monoclinic BiRh<sub>2</sub>Fe<sub>2</sub>Ba<sub>2</sub>As<sub>3</sub> (C2, No. 5) was studied in MACE-MPA-0 (machine-learned potential) (remark: doubtful: it relaxed to a cell whose proportions differ from the given one's by over 8%), where its lowest zone-center optical phonon frequency (negative if imaginary) equals 45.57 cm^-1.
Within r²SCAN, orthorhombic NiNbTa (Ima2, No. 46) is found to have a bare conduction-electron plasma energy E<sub>p</sub> of 3.77 eV, a lowest unscreened intraband plasma energy over electric-field directions of 3.48 eV, a lowest plasmon energy ħω_pl of 19.76 eV, a quasi-static Q<sub>LSPR</sub> (−ε<sub>1</sub>/ε<sub>2</sub>) at 633 nm of 0.15, an opaque-surface solar absorptance α<sub>sol</sub> of 37 % and a luminous transmittance of a 10 nm thick film of 19 %.
amorphous Co83Zr17 was studied in r²SCAN (remark: a learned potential made the glass), where its mass density ρ<sub>m</sub> equals 8.39 g/cm³.
monoclinic MoGeAs (C2/m, No. 12) was studied in r²SCAN, where its bulk elastic modulus equals 151 GPa.
A Rh-on-Ir substitution (Rh<sub>Ir</sub>) in trigonal Ir<sub>2</sub>SrO<sub>6</sub> (P-31m, No. 162) (substituted fraction x = 1/6) was studied in r²SCAN (remark: doubtful), where its near-Fermi-level density of states (DOS, window half-width ≈ 0.4 eV) equals 0.474 states/eV per atom, its spin polarisation of the electronic states near the Fermi level equals -15.63 % and its maximum local spin moment equals 0.937 μB.
Li on Zn's site in Zn2OS (I-42d) was studied in r2SCAN with HSE06 band edges (remark: further charges may be stable), where its ε(0/−) − E<sub>v</sub> equals 0.62 eV and its E<sub>c</sub> − ε(0/−) equals 1.94 eV.
Li3TaTe4 (P-43m) was studied in r2SCAN+rVV10, where its net spin moment equals 0.00 Bohr magnetons per atom.
monoclinic TaTe<sub>2</sub> (C2/m, No. 12) was studied in r2SCAN+rVV10, where its tantalum 5d density of states at the Fermi energy per eV per tantalum atom equals 0.60, its tellurium 5s density of states at the Fermi energy per eV per tellurium atom equals 0.009 and its tellurium 5p density of states at the Fermi energy per eV per tellurium atom equals 0.19.
Within HSE06 + SOC, CB electrons in monoclinic Ca<sub>3</sub>Li<sub>4</sub>Si<sub>2</sub>N<sub>6</sub> (C2/m, No. 12) is found to have a Seebeck coefficient at 300 K and a carrier concentration of 1e+18 cm⁻³ of -492 μV K⁻¹, a Seebeck coefficient at 300 K and a carrier concentration of 1e+19 cm⁻³ of -296 μV K⁻¹, a Seebeck coefficient at 300 K and a carrier concentration of 1e+20 cm⁻³ of -120 μV K⁻¹ and a Seebeck coefficient at 300 K and a carrier concentration of 1e+21 cm⁻³ of -27 μV K⁻¹.
monoclinic LiGa(BO<sub>3</sub>)(OH)·H<sub>2</sub>O (Cc, No. 9) was studied in r2SCAN+rVV10, where its magnitude of C<sub>Q</sub>(Ga) equals 7.97 MHz, its highest Ga NQR frequency equals 4.11 MHz, its electric field gradient V<sub>zz</sub> at B equals 2.61 ×10²¹ V/m², its asymmetry parameter η of the B EFG tensor equals 0.01, its magnitude of C<sub>Q</sub>(B) equals 2.56 MHz and its highest B NQR frequency equals 1.28 MHz.
Within r²SCAN, an As-on-Te substitution (As<sub>Te</sub>) (next to 4 Pb and 2 Sn) in triclinic SnPb<sub>3</sub>Se<sub>2</sub>Te<sub>2</sub> (P1, No. 1) (substituted fraction x = 1/8) (remark: doubtful: it includes the strain energy of another functional's geometry) is found to have a substitution energy E<sub>sub</sub> of 1.03 eV.
the cubic Al<sub>2</sub>Nb<sub>3</sub>C (2 1 1) surface (P4<sub>1</sub>32, No. 213) was studied in r2SCAN+rVV10, where its surface energy γ equals 2.79 J m⁻².
Within HSE06 + SOC, p-type transport in monoclinic Bi<sub>4</sub>Te<sub>5</sub>S (Cm, No. 8) is found to have a Seebeck coefficient at 600 K and a carrier concentration of 1e+18 cm⁻³ of -7 μV K⁻¹, a Seebeck coefficient at 600 K and a carrier concentration of 1e+19 cm⁻³ of 55 μV K⁻¹, a Seebeck coefficient at 600 K and a carrier concentration of 1e+20 cm⁻³ of 172 μV K⁻¹ and a Seebeck coefficient at 600 K and a carrier concentration of 1e+21 cm⁻³ of 55 μV K⁻¹.
tetragonal AlNi<sub>2</sub>Hf<sub>2</sub>Sb (I-42d, No. 122) was studied in HSE06 + SOC, where its electrical conductivity per relaxation time σ/τ of the undoped material at 300 K equals 2.4e-05 ×10¹⁸ per Ω m s, its electrical conductivity per relaxation time σ/τ of the undoped material at 600 K equals 0.031 ×10¹⁸ per Ω m s and its electrical conductivity per relaxation time σ/τ of the undoped material at 900 K equals 0.45 ×10¹⁸ per Ω m s.
rhombohedral PuLi<sub>2</sub>RbCl<sub>6</sub> (R-3, No. 148) was studied in r2SCAN+rVV10, where its energy above the convex hull equals 60 meV per atom, its cohesive energy E<sub>c</sub> equals 3.84 eV atom⁻¹, its crystallographic density D<sub>x</sub> equals 3.14 g/cm³ and its ΔH<sub>f</sub> (incl. SOC) equals -2.270 eV atom⁻¹.
Within r²SCAN, chalcopyrite InAgS<sub>2</sub> is found to have a percent change in lattice parameter a per 1% change in volume of 0.33 and a Δc/c (%) per 1% ΔV/V of 0.35.
Within r2SCAN with HSE06 band edges, a palladium diarsenide contact on zinc oxide (10-10) (remark: this method failed its lab check) is found to have a barrier height Φ<sub>Bn</sub> of -0.04 eV and a barrier height Φ<sub>Bp</sub> of 2.54 eV.
Within MS-B86bl, In2CuAu (Amm2) is found to have a near-Fermi-level density of states (DOS, window half-width ≈ 0.2 eV) of 0.336 states/eV per atom.
cubic SnPtGe (F-43m, No. 216) was studied in r²SCAN, where its bare conduction-electron plasma energy E<sub>p</sub> equals 5.92 eV, its lowest plasmon energy ħω_pl equals 16.32 eV, its opaque-surface solar absorptance α<sub>sol</sub> equals 39 %, its luminous transmittance of a 10 nm thick film equals 21 % and its ⟨ε<sub>2</sub>^inter⟩ (800–2500 nm) equals 27.
In₂GaAlS₄ (I4̄, tetragonal) was studied in r2SCAN+rVV10, where its electric field gradient V<sub>zz</sub> at Ga equals 4.79 ×10²¹ V/m², its asymmetry parameter η of the Ga EFG tensor equals 0.00, its magnitude of C<sub>Q</sub>(Ga) equals 19.8 MHz, its highest Ga NQR frequency equals 9.90 MHz, its electric field gradient V<sub>zz</sub> at Al equals 2.07 ×10²¹ V/m² and its asymmetry parameter η of the Al EFG tensor equals 0.00.
Within r2SCAN+rVV10, triclinic C<sub>8</sub>H<sub>8</sub>Cl<sub>2</sub>N<sub>4</sub> (P-1, No. 2) is found to have a single-crystal elastic constant C11 of 18.1 GPa, a single-crystal elastic constant C12 of 6.7 GPa, a single-crystal elastic constant C13 of 9.6 GPa, a single-crystal elastic constant C22 of 33.5 GPa, a single-crystal elastic constant C23 of 5.9 GPa and a single-crystal elastic constant C33 of 23.1 GPa.
Within r2SCAN+rVV10, La4AuBr5 (C2/m) is found to have a shear modulus of elasticity of 12 GPa and an elastic modulus (E) of 30 GPa.
Within r²SCAN, tetragonal Zn<sub>2</sub>Ir<sub>4</sub>TiGe (P4/mmm, No. 123) is found to have a reflectivity (450 nm) of 54 %, a reflectivity (550 nm) of 50 %, a reflectivity (633 nm) of 46 % and a reflectivity (650 nm) of 46 %.
orthorhombic Ba<sub>2</sub>PN<sub>3</sub> (Cmce, No. 64) was studied in r2SCAN + SOC, where its valence-band spin-splitting energy equals 0.00 meV, its linear-in-k valence-band spin-splitting parameter equals 0.00 eV Å, its SOC-induced conduction-band spin splitting equals 0.00 meV and its SOC-induced spin-splitting parameter α (conduction band) equals 0.00 eV Å.
Within r2SCAN+rVV10, Mo<sub>2</sub>GaC(0001) [P6<sub>3</sub>/mmc]/strontium oxide (100) [Fm-3m] is found to have a shortest interatomic distance across the interface of 2.34 Å and an interfacial dipole of 3.31 eV.
RaMn(PO₄)₂ (C2/m, No. 12) was studied in r2SCAN+U, where its m<sub>e</sub>* equals 16.00 m₀.
Within r2SCAN+rVV10, rhombohedral Y<sub>8</sub>GeSb<sub>3</sub>Te<sub>4</sub> (R-3m, No. 166) is found to have a bulk elastic modulus of 66 GPa.
Within r2SCAN+U, the monoclinic V<sub>3</sub>Ni<sub>2</sub>CuSr<sub>2</sub>O<sub>12</sub> (1 0 0) surface (C2/c, No. 15) (on: cation) is found to have an E<sub>ad</sub> of CO on a metal(loid) cation of -1.17 eV.
SrNb2S6 (C2/m) was studied in PBEsol, where its hole effective mass (harmonic mean over directions) equals 0.557 m₀, its isotropic shear modulus μ (Hill approximation) equals 14.31 GPa, its VRH-averaged elastic modulus E equals 38.28 GPa, its VRH Poisson's ratio equals 0.337 and its longitudinal wave speed c<sub>L</sub> in a polycrystal equals 4.116 km s⁻¹.
Within r2SCAN+rVV10, monoclinic TbCe<sub>2</sub>Rb<sub>3</sub>S<sub>6</sub> (C2/m, No. 12) is found to have a formation energy from the elements of -2.14 eV atom⁻¹.
Within r2SCAN with HSE06 band edges, a C-on-O substitution (C<sub>O</sub>) in tetragonal ULi<sub>4</sub>O<sub>5</sub> (I4/m, No. 87) (on the 2b lattice site at 0, 0, 0.5) is found to have a number of unpaired electrons in the +4 charge state of 0.00, a number of unpaired electrons in the +3 charge state of 1, a number of unpaired electrons in the +2 charge state of 0.00, a number of unpaired electrons in the 0 charge state of 2, a number of unpaired electrons in the -1 charge state of 1 and a number of unpaired electrons in the -2 charge state of 0.00.
Within WC, monoclinic TiBaAs<sub>2</sub>O<sub>8</sub> (C2/m, No. 12) (remark: doubtful: it includes the strain energy of another functional's geometry) is found to have a formation energy from the elements of -2.02 eV atom⁻¹.